Simulation summary

| formula | space group | method | reflectance at 450 nm [%] | reflectance at 550 nm [%] | reflectance at 633 nm [%] | reflectance at 650 nm [%] |
|---|---|---|---|---|---|---|
| Ca₂RuAl₃ | P6₃/mmc, no. 194 | r²SCAN | 52 | 56 | 55 | 55 |
| Ti₂VNi₁₂Al | P6̄m2, no. 187 | r²SCAN | 64 | 66 | 65 | 66 |
| La3ScSi2 | Immm | r²SCAN | 46 | 48 | 52 | 52 |
| Hf2TaNbC4 | P2/m | r²SCAN | 34 | 26 | 29 | 31 |
| PdAsSe₃ | P2₁/m, no. 11 | r²SCAN+rVV10 | 56 | 56 | 55 | 54 |
| Ca₃Au₂In | P4/mmm, no. 123 | r²SCAN | 44 | 50 | 66 | 70 |
| Sr2IrSbN | P4/mmm | r²SCAN+rVV10 | 40 | 47 | 49 | 50 |
| LaY₂ScIn₄ | R3̄m, no. 166 | r²SCAN | 58 | 59 | 61 | 61 |
| Mg₃Pd₃Ga₂ | Cmcm, no. 63 | r²SCAN | 48 | 71 | 78 | 79 |
| NbP2 | C2/m | r²SCAN | 46 | 47 | 48 | 47 |
| Hf2ZrPtAu2Al3 | Amm2 | r²SCAN | 50 | 51 | 50 | 49 |
| Pd6AgGa | P4/mmm | r²SCAN | 58 | 62 | 64 | 64 |
| Ta2Ga3 | C2/m | r²SCAN | 50 | 50 | 53 | 54 |
| Ni₂PtZn | P4/mmm, no. 123 | r²SCAN | 63 | 61 | 64 | 65 |
| MgIr2Zn | C2/m | r²SCAN | 61 | 57 | 56 | 56 |
| PdCu3Ga8 | Pm-3m | r²SCAN | 76 | 64 | 62 | 64 |
| Ca₃Mg₂Ag₇ | R3̄m, no. 166 | r²SCAN | 76 | 83 | 86 | 86 |
| CmAg₅ | F4̄3m, no. 216 | r²SCAN | 54 | 62 | 66 | 66 |
| NiAu | P4/nmm | r²SCAN | 57 | 66 | 72 | 73 |
| Ni₃PtAl₄ | P4/mmm, no. 123 | r²SCAN | 50 | 37 | 36 | 39 |
| YNi₄B₂ | P4₂/mnm, no. 136 | r²SCAN | 58 | 59 | 63 | 63 |
| Hf₂ZnSb₃ | P4̄m2, no. 115 | r²SCAN | 44 | 40 | 48 | 48 |
| NbMoAl₆ | P4/mmm, no. 123 | r²SCAN | 54 | 52 | 52 | 52 |
| Ca₂ZnGa | P4/mmm, no. 123 | r²SCAN | 56 | 54 | 62 | 62 |
| LaYRuCu | F4̄3m, no. 216 | r²SCAN | 46 | 52 | 55 | 55 |
| YRh₂Sn | Fm3̄m, no. 225 | r²SCAN | 45 | 39 | 46 | 48 |
| Ca2Au3Bi | Pmm2 | r²SCAN | 42 | 39 | 54 | 57 |
| La2Pt6AlGe | C2/m | r²SCAN | 54 | 56 | 57 | 57 |
| ScMg2Pt9 | P4/mmm | r²SCAN | 69 | 59 | 54 | 55 |
| TaW | P21/m | r²SCAN | 52 | 54 | 57 | 58 |
| Sr4Pt2Ga3 | C2/m | r²SCAN | 47 | 56 | 62 | 62 |
| Er4Ni2InGe4 | C2/m | r²SCAN | 47 | 51 | 51 | 51 |